Calculated properties

Calculations on monoclinic Na2PaScSe4 (P2/m, No. 10) with r²SCAN yield an energy above hull of 31 meV/atom, a cohesive energy of 4.50 eV/atom, a states at Fermi level of 0.37 per eV per atom, an unenhanced Sommerfeld coefficient of 6.88 mJ/(mol K²), a density of 5.38 g/cm³ and a formation energy with spin-orbit coupling of -1.662 eV/atom.
Calculations on IrAuSb4 (P21/c) with r²SCAN yield an energy above hull of 27 meV/atom, a cohesive energy of 3.71 eV/atom, a states at Fermi level of 0.16 per eV per atom, an unenhanced Sommerfeld coefficient of 2.22 mJ/(mol K²), a density of 10.33 g/cm³ and a formation energy with spin-orbit coupling of -0.262 eV/atom.
With r²SCAN, we obtain for orthorhombic BaLaSi2 (Amm2, No. 38) an energy above hull of 97 meV/atom, a cohesive energy of 4.42 eV/atom, a states at Fermi level of 0.49 per eV per atom, an unenhanced Sommerfeld coefficient of 4.60 mJ/(mol K²) and a density of 4.80 g/cm³.
With r²SCAN, we obtain for rhombohedral Ag5Y2Zn12 (R-3m, No. 166) an energy above hull of 32 meV/atom, a cohesive energy of 2.33 eV/atom, a states at Fermi level of 0.35 per eV per atom, an unenhanced Sommerfeld coefficient of 15.6 mJ/(mol K²) and a density of 7.88 g/cm³.
With r²SCAN, we obtain for orthorhombic FeZn (Pmma, No. 51) an energy above hull of 18 meV/atom, a cohesive energy of 3.07 eV/atom, a states at Fermi level of 0.41 per eV per atom, an unenhanced Sommerfeld coefficient of 1.92 mJ/(mol K²) and a density of 7.98 g/cm³.
With r²SCAN, we obtain for tetragonal Au2Ca3Pb (P4/mmm, No. 123) an energy above hull of 12 meV/atom, a cohesive energy of 3.43 eV/atom, a states at Fermi level of 0.44 per eV per atom, an unenhanced Sommerfeld coefficient of 6.24 mJ/(mol K²), a density of 7.84 g/cm³ and a formation energy with spin-orbit coupling of -0.785 eV/atom.
With r²SCAN, we obtain for tetragonal BiMg5Sn4 (P4/mmm, No. 123) an energy above hull of 149 meV/atom, a cohesive energy of 2.46 eV/atom, a states at Fermi level of 0.37 per eV per atom, an unenhanced Sommerfeld coefficient of 8.8 mJ/(mol K²), a density of 5.54 g/cm³ and a formation energy with spin-orbit coupling of -0.062 eV/atom.
With r²SCAN, we obtain for CaScCu2Ga2 (P-3m1) an energy above hull of 0.0 meV/atom, a cohesive energy of 3.76 eV/atom, a states at Fermi level of 0.38 per eV per atom, an unenhanced Sommerfeld coefficient of 5.34 mJ/(mol K²) and a density of 5.26 g/cm³.
With r²SCAN, we obtain for hexagonal H2IrLaSn (P6_3/mmc, No. 194) an energy above hull of 0.0 meV/atom, a cohesive energy of 4.52 eV/atom, a states at Fermi level of 0.56 per eV per atom, an unenhanced Sommerfeld coefficient of 6.55 mJ/(mol K²), a density of 9.47 g/cm³ and a formation energy with spin-orbit coupling of -0.721 eV/atom.
With r²SCAN, we obtain for tetragonal CaIn4Mg15 (P4/mmm, No. 123) an energy above hull of 47 meV/atom, a cohesive energy of 1.95 eV/atom, a states at Fermi level of 0.45 per eV per atom, an unenhanced Sommerfeld coefficient of 21.0 mJ/(mol K²) and a density of 3.10 g/cm³.
Calculations on hexagonal Mg2PtSi (P6_3/mmc, No. 194) with r²SCAN yield an energy above hull of 0.0 meV/atom, a cohesive energy of 4.11 eV/atom, a states at Fermi level of 0.20 per eV per atom, an unenhanced Sommerfeld coefficient of 1.92 mJ/(mol K²), a density of 6.69 g/cm³ and a formation energy with spin-orbit coupling of -0.657 eV/atom.
With r²SCAN, we obtain for monoclinic Pt4RuW (C2/m, No. 12) an energy above hull of 39 meV/atom, a cohesive energy of 6.36 eV/atom, a states at Fermi level of 0.84 per eV per atom, an unenhanced Sommerfeld coefficient of 11.94 mJ/(mol K²), a density of 19.77 g/cm³ and a cohesive energy with spin-orbit coupling of 5.91 eV/atom.
With r²SCAN, we obtain for tetragonal PdPt2Y2 (P4/mbm, No. 127) an energy above hull of 76 meV/atom, a cohesive energy of 5.87 eV/atom, a states at Fermi level of 0.42 per eV per atom, an unenhanced Sommerfeld coefficient of 5.00 mJ/(mol K²), a density of 10.78 g/cm³ and a formation energy with spin-orbit coupling of -1.091 eV/atom.
With r²SCAN, we obtain for tetragonal As2Ni4Sc (P4_2/mnm, No. 136) an energy above hull of 0.0 meV/atom, a cohesive energy of 4.66 eV/atom, a states at Fermi level of 0.63 per eV per atom, an unenhanced Sommerfeld coefficient of 10.29 mJ/(mol K²) and a density of 7.75 g/cm³.
With r²SCAN, we obtain for Pt2RhIn (P4/mmm) an energy above hull of 22 meV/atom, a cohesive energy of 5.17 eV/atom, a states at Fermi level of 0.84 per eV per atom, an unenhanced Sommerfeld coefficient of 7.92 mJ/(mol K²), a density of 15.96 g/cm³ and a formation energy with spin-orbit coupling of -0.346 eV/atom.
Calculations on monoclinic Al12Mg16Pd (Cm, No. 8) with r²SCAN yield an energy above hull of 21 meV/atom, a cohesive energy of 2.65 eV/atom, a states at Fermi level of 0.32 per eV per atom, an unenhanced Sommerfeld coefficient of 22.0 mJ/(mol K²) and a density of 2.43 g/cm³.
Calculations on V2Rh9Pt (P4/mmm) with r²SCAN yield an energy above hull of 17 meV/atom, a cohesive energy of 5.63 eV/atom, a states at Fermi level of 0.84 per eV per atom, an unenhanced Sommerfeld coefficient of 23.9 mJ/(mol K²), a density of 12.38 g/cm³ and a formation energy with spin-orbit coupling of -0.294 eV/atom.
With r²SCAN, we obtain for tetragonal InMgPd14 (P4/mmm, No. 123) an energy above hull of 11 meV/atom, a cohesive energy of 4.09 eV/atom, a states at Fermi level of 1.15 per eV per atom, an unenhanced Sommerfeld coefficient of 43.4 mJ/(mol K²) and a density of 11.1 g/cm³.
Calculations on orthorhombic Ca2SiZn5 (Cmcm, No. 63) with r²SCAN yield an energy above hull of 43 meV/atom, a cohesive energy of 2.35 eV/atom, a states at Fermi level of 0.52 per eV per atom, an unenhanced Sommerfeld coefficient of 9.92 mJ/(mol K²) and a density of 4.76 g/cm³.
With r²SCAN, we obtain for cubic Ni4SbZr (F-43m, No. 216) an energy above hull of 84 meV/atom, a cohesive energy of 4.80 eV/atom, a states at Fermi level of 0.18 per eV per atom, an unenhanced Sommerfeld coefficient of 2.58 mJ/(mol K²), a density of 9.12 g/cm³ and a formation energy with spin-orbit coupling of -0.324 eV/atom.
Calculations on monoclinic Cl8LiMn3 (C2/m, No. 12) with r²SCAN+U+rVV10 yield an energy above hull of 11 meV/atom, a states at Fermi level of 0.41 per eV per atom, an unenhanced Sommerfeld coefficient of 11.6 mJ/(mol K²) and a density of 2.87 g/cm³.
Calculations on tetragonal BaCu2Sn2 (I4/mmm, No. 139) with r²SCAN yield an energy above hull of 56 meV/atom, a cohesive energy of 3.63 eV/atom, a states at Fermi level of 0.38 per eV per atom, an unenhanced Sommerfeld coefficient of 4.40 mJ/(mol K²), a density of 6.97 g/cm³ and a formation energy with spin-orbit coupling of -0.363 eV/atom.
With r²SCAN, we obtain for monoclinic As6NiPd (C2/m, No. 12) an energy above hull of 39 meV/atom, a cohesive energy of 3.44 eV/atom, a states at Fermi level of 0.54 per eV per atom, an unenhanced Sommerfeld coefficient of 10.24 mJ/(mol K²) and a density of 6.61 g/cm³.
With r²SCAN, we obtain for cubic Fe3Ga (Pm-3n, No. 223) an energy above hull of 72 meV/atom, a cohesive energy of 4.26 eV/atom, a states at Fermi level of 0.54 per eV per atom, an unenhanced Sommerfeld coefficient of 5.12 mJ/(mol K²) and a density of 7.99 g/cm³.
With r²SCAN, we obtain for tetragonal DyNi10Si2 (P4/nmm, No. 129) an energy above hull of 13 meV/atom, a states at Fermi level of 0.73 per eV per atom, an unenhanced Sommerfeld coefficient of 22.5 mJ/(mol K²), a density of 8.82 g/cm³ and a net moment without 4f moments of 0.00 μB per formula unit.
Calculations on tetragonal Au4Ba2Bi3In (P-4m2, No. 115) with r²SCAN+rVV10 yield an energy above hull of 42 meV/atom, a cohesive energy of 3.57 eV/atom, a states at Fermi level of 0.33 per eV per atom, an unenhanced Sommerfeld coefficient of 7.9 mJ/(mol K²), a density of 10.76 g/cm³ and a formation energy with spin-orbit coupling of -0.552 eV/atom.
Calculations on trigonal Au6Co3La14 (P3m1, No. 156) with r²SCAN yield an energy above hull of 53 meV/atom, a cohesive energy of 4.36 eV/atom, a states at Fermi level of 1.02 per eV per atom, an unenhanced Sommerfeld coefficient of 55.2 mJ/(mol K²), a density of 8.08 g/cm³ and a formation energy with spin-orbit coupling of -0.476 eV/atom.
With r²SCAN, we obtain for Tb10Mn13C18 (I-43m) an energy above hull of 0.0 meV/atom, a states at Fermi level of 0.10 per eV per atom, an unenhanced Sommerfeld coefficient of 9.4 mJ/(mol K²), a density of 7.91 g/cm³ and a net moment without 4f moments of 5.03 μB per formula unit.
With r²SCAN, we obtain for orthorhombic Ca2MgRu2 (Immm, No. 71) an energy above hull of 68 meV/atom, a cohesive energy of 3.67 eV/atom, a states at Fermi level of 0.32 per eV per atom, an unenhanced Sommerfeld coefficient of 3.75 mJ/(mol K²) and a density of 4.66 g/cm³.
Calculations on tetragonal Au8CaCu4 (I4/mmm, No. 139) with r²SCAN yield an energy above hull of 0.0 meV/atom, a cohesive energy of 3.71 eV/atom, a states at Fermi level of 0.26 per eV per atom, an unenhanced Sommerfeld coefficient of 7.9 mJ/(mol K²), a density of 14.31 g/cm³ and a formation energy with spin-orbit coupling of -0.251 eV/atom.
With r²SCAN+U, we obtain for monoclinic F9LiRb3V2 (C2/m, No. 12) an energy above hull of 12 meV/atom, a states at Fermi level of 0.18 per eV per atom, an unenhanced Sommerfeld coefficient of 6.1 mJ/(mol K²) and a density of 4.25 g/cm³.
Calculations on trigonal Bi3N2Sr9 (P-3m1, No. 164) with r²SCAN+rVV10 yield an energy above hull of 46 meV/atom, a cohesive energy of 3.44 eV/atom, a states at Fermi level of 0.22 per eV per atom, an unenhanced Sommerfeld coefficient of 7.3 mJ/(mol K²), a density of 5.48 g/cm³ and a formation energy with spin-orbit coupling of -0.937 eV/atom.